Simulation summary

According to HSE12+SOC, HfTi3N2 (Imma, #74) has a unit cell volume of 308.5 Å³ and a number of formula units Z of 4.
At the HSE06 level, NbCoGa2 (P4/mmm, #123) shows a unit-cell volume of 56.78 Å³ and a number of formula units Z of 1.
According to PBE, Ca2Fe7AsP3 (Pmn21, #31) has a unit-cell volume (Z = 2) of 374.9 Å³.
At the r2SCAN level, NbWRuCu (Pmm2, #25) shows a unit cell volume of 58.87 Å³, a number of formula units Z of 1 and a volume per atom of 14.72 Å³.
According to r2SCAN, BaSbAs2 (C2/m) has a unit cell volume of 485.3 Å³ and a number of atoms in the cell of 16.
At the PBE level, GeSiO4 (Cmmm) shows a cell volume of 106.5 Å³ and a number of formula units Z of 2.
At the HSE06 level, LiIn2SbTe2 (I-4m2) shows a volume of the unit cell of 405.1 Å³, a number of formula units Z of 2 and a volume per atom of 33.76 Å³.
At the r2SCAN level, SnPb2Se3 (P-3m1, #164) shows a cell volume V of 172.5 Å³ and a number of formula units Z of 1.
At the PBE level, vacancy-ordered double perovskite Rb2TeBr6 (Fm-3m, #225) shows a unit cell volume of 1369 Å³ and a number of atoms in the cell of 36.
At the SCAN0 level, Li2TlAsSeS3 (Cm, #8) shows a volume of the conventional unit cell (16 atoms) of 369.5 Å³.
According to r2SCAN, Na2MnP2 (Ibam) has a volume of the unit cell (Z = 4) of 421.2 Å³ and a volume per atom of 21.06 Å³.
According to r2SCAN+U, NiTcO5 (C2/c, #15) has a cell volume V (Z = 4) of 416.6 Å³.
According to r2SCAN, Mn2CoAlC (P4/mmm, #123) has a volume of the conventional unit cell (Z = 1) of 58.40 Å³.
According to PBEsol, Mg2SSe (R-3m, #166) has a unit cell volume (hexagonal axes) of 225.1 Å³ and a number of formula units Z of 3.
According to PBEsol, BeS (P42/mnm, #136) has a unit cell volume (Z = 4) of 118.8 Å³.
According to r2SCAN, Ag3InSb2 (Cmcm, #63) has a volume of the unit cell of 564.3 Å³, a number of formula units Z of 4 and a volume per atom of 23.51 Å³.
According to rev-vdW-DF2, Pb3MgSnTe5 (R3m) has a unit-cell volume (hexagonal axes) of 1013 Å³ and a number of formula units Z of 3.
At the r2SCAN level, Cd2HgSTe2 (Imm2, #44) shows a unit cell volume of 383.0 Å³, a number of formula units Z of 2 and a volume per atom of 31.92 Å³.
At the PBE level, LiSb(BF4)F3 (Pmn21, #31) shows a cell volume (20 atoms) of 329.8 Å³.
At the PBEsol level, MgHg5S6 (P3m1, #156) shows a conventional cell volume (Z = 1) of 299.8 Å³.
According to r2SCAN, GeSi3 (P3m1) has a cell volume of 82.72 Å³, a number of formula units Z of 1 and a volume per atom of 20.68 Å³.
At the r2SCAN+rVV10 level, SrCa3Ag (Pm-3m, #221) shows a conventional cell volume of 205.0 Å³ and a number of atoms in the cell of 5.
At the r2SCAN level, Y6Sb3AsSe2 (C2, #5) shows a volume of the conventional unit cell (24 atoms) of 649.5 Å³ and a volume per atom of 27.06 Å³.
According to PET-OMat-S (machine-learned potential), CuCoRhF6 (P312) has a volume of the unit cell (Z = 1) of 112.4 Å³ and a volume per atom of 12.49 Å³.
According to PBEsol, InAlGaBP4 (Pm, #6) has a unit-cell volume of 153.0 Å³ and a number of atoms in the cell of 8.
According to revTPSS, LaScAl2O6 (I-42m) has a unit-cell volume of 204.8 Å³ and a number of formula units Z of 2.
According to r2SCAN, PbCd3S4 (Cm, #8) has a unit-cell volume of 416.9 Å³ and a number of atoms in the cell of 16.
At the r2SCAN+rVV10 level, Zr2Hg4In2N (P-3m1) shows a conventional cell volume of 185.4 Å³ and a number of atoms in the cell of 9.
According to PET-OMat-S (machine-learned potential), TaVTi2O8 (Immm, #71) has a conventional cell volume (24 atoms) of 266.6 Å³ and a volume per atom of 11.11 Å³.
According to r2SCAN, ScTi2PdN (I4/mcm, #140) has a unit cell volume of 289.8 Å³ and a number of atoms in the cell of 20.
At the PBEsol level, MoNi2Cu (Fm-3m, #225) shows a unit cell volume (Z = 4) of 190.2 Å³.
According to GFN1-xTB (tight binding), ZrSnPt2S8 (C2/m) has a unit-cell volume (Z = 2) of 471.5 Å³.